Q: What does PET-OMAD-S (machine-learned potential) give for In<sub>2</sub>Ga<sub>2</sub>As<sub>3</sub>P (C2)?
A: The mixing energy relative to InGaP<sub>2</sub> and InGaAs<sub>2</sub> in the I-42d structure is 1.578 meV atom⁻¹.